titanium triselenide in P2_1/m, element: Se by r2SCAN, initial state alone => mean initial-state E_B(Se 3d5/2) 53.75 eV, largest initial-state Se 3d5/2 core-level shift between any two sites 0.91 eV